First-principles data

Q: What does r²SCAN give for Mg₂Zn₃SeS₄ (I4̄m2)?
A: The NLO coefficient d_powder is 4.92 pm/V, the largest nonlinear optical coefficient d with fundamental and second harmonic polarised in the same direction is 6.72 pm/V and the Miller's rule coefficient Δ is 0.089 pm/V.

Task: estimate the r²SCAN result for CdBeSe2 (Pmc21).
Answer: NLO coefficient d_powder 9.87 pm/V, largest nonlinear optical coefficient d with fundamental and second harmonic polarised in the same direction 20.3 pm/V and Miller's rule coefficient Δ 0.075 pm/V

Task: estimate the r²SCAN result for Na₆WP₄ (P6₃mc).
Answer: NLO coefficient d_powder 27.7 pm/V, largest nonlinear optical coefficient d with fundamental and second harmonic polarised in the same direction 62.5 pm/V and Miller's rule coefficient Δ 0.270 pm/V

Task: estimate the r²SCAN result for Ba₂Ti₆O₁₁N₂ (Cm).
Answer: NLO coefficient d_powder 4.11 pm/V, largest nonlinear optical coefficient d with fundamental and second harmonic polarised in the same direction 6.60 pm/V and Miller's rule coefficient Δ 0.038 pm/V

Q: What does r²SCAN give for AgZnAsO4 (I-4)?
A: The NLO coefficient d_powder is 2.26 pm/V, the largest nonlinear optical coefficient d with fundamental and second harmonic polarised in the same direction is 3.09 pm/V and the Miller's rule coefficient Δ is 0.154 pm/V.

Task: estimate the r²SCAN result for Ca₂MgSb₂ (Cmc2₁).
Answer: NLO coefficient d_powder 13.3 pm/V, largest nonlinear optical coefficient d with fundamental and second harmonic polarised in the same direction 19.2 pm/V and Miller's rule coefficient Δ 0.024 pm/V

Task: estimate the r²SCAN result for NaVO₂F₂ (P2₁).
Answer: NLO coefficient d_powder 15.8 pm/V, largest nonlinear optical coefficient d with fundamental and second harmonic polarised in the same direction 37.1 pm/V and Miller's rule coefficient Δ 1.508 pm/V

Task: estimate the r²SCAN result for Y2GeWO8 (I-4).
Answer: NLO coefficient d_powder 2.31 pm/V, largest nonlinear optical coefficient d with fundamental and second harmonic polarised in the same direction 3.15 pm/V and Miller's rule coefficient Δ 0.071 pm/V

Task: estimate the r²SCAN result for BaCa(BO3)F (Cm).
Answer: NLO coefficient d_powder 0.81 pm/V, largest nonlinear optical coefficient d with fundamental and second harmonic polarised in the same direction 1.11 pm/V and Miller's rule coefficient Δ 0.137 pm/V

Task: estimate the r²SCAN result for Cs₂LiAsO₄ (Cmc2₁).
Answer: NLO coefficient d_powder 1.10 pm/V, largest nonlinear optical coefficient d with fundamental and second harmonic polarised in the same direction 1.56 pm/V and Miller's rule coefficient Δ 0.204 pm/V

Q: What does r²SCAN give for ZnBeS2 (I-42d)?
A: The NLO coefficient d_powder is 5.04 pm/V, the largest nonlinear optical coefficient d with fundamental and second harmonic polarised in the same direction is 6.88 pm/V and the Miller's rule coefficient Δ is 0.066 pm/V.

Task: estimate the r²SCAN result for Zn2GeS4 (I-42m).
Answer: NLO coefficient d_powder 15.1 pm/V, largest nonlinear optical coefficient d with fundamental and second harmonic polarised in the same direction 20.7 pm/V and Miller's rule coefficient Δ 0.172 pm/V

Task: estimate the r²SCAN result for KYSiS₄ (P2₁).
Answer: NLO coefficient d_powder 2.18 pm/V, largest nonlinear optical coefficient d with fundamental and second harmonic polarised in the same direction 4.69 pm/V and Miller's rule coefficient Δ 0.064 pm/V

Task: estimate the r²SCAN result for GaSiAsSe (P3m1).
Answer: NLO coefficient d_powder 4.50 pm/V, largest nonlinear optical coefficient d with fundamental and second harmonic polarised in the same direction 6.74 pm/V and Miller's rule coefficient Δ 0.012 pm/V

Task: estimate the r²SCAN result for BaSrMgSbAs (Cmc2₁).
Answer: NLO coefficient d_powder 9.51 pm/V, largest nonlinear optical coefficient d with fundamental and second harmonic polarised in the same direction 11.3 pm/V and Miller's rule coefficient Δ 0.023 pm/V

Q: What does r²SCAN give for zirconium diselenide (ZrSe₂) (P6₃mc)?
A: The NLO coefficient d_powder is 12.1 pm/V, the largest nonlinear optical coefficient d with fundamental and second harmonic polarised in the same direction is 29.6 pm/V and the Miller's rule coefficient Δ is 0.016 pm/V.

Task: estimate the r²SCAN result for tricalcium silicate (Ca₃SiO₅) (P6₃mc).
Answer: NLO coefficient d_powder 0.67 pm/V, largest nonlinear optical coefficient d with fundamental and second harmonic polarised in the same direction 0.95 pm/V and Miller's rule coefficient Δ 0.082 pm/V

Task: estimate the r²SCAN result for silica (SiO₂) (I4̄2d).
Answer: NLO coefficient d_powder 0.35 pm/V, largest nonlinear optical coefficient d with fundamental and second harmonic polarised in the same direction 0.48 pm/V and Miller's rule coefficient Δ 0.232 pm/V

Task: estimate the r²SCAN result for magnesium tantalate (MgTa₂O₆) (Pmn2₁).
Answer: NLO coefficient d_powder 4.30 pm/V, largest nonlinear optical coefficient d with fundamental and second harmonic polarised in the same direction 10.1 pm/V and Miller's rule coefficient Δ 0.077 pm/V

Q: What does r²SCAN give for hexagonal LiZnSb (P63mc)?
A: The NLO coefficient d_powder is 166 pm/V, the largest nonlinear optical coefficient d with fundamental and second harmonic polarised in the same direction is 409 pm/V and the Miller's rule coefficient Δ is 0.069 pm/V.

Q: What does r²SCAN give for Bi₄GeS₇ (Cm)?
A: The NLO coefficient d_powder is 49.9 pm/V, the largest nonlinear optical coefficient d with fundamental and second harmonic polarised in the same direction is 88.2 pm/V and the Miller's rule coefficient Δ is 0.022 pm/V.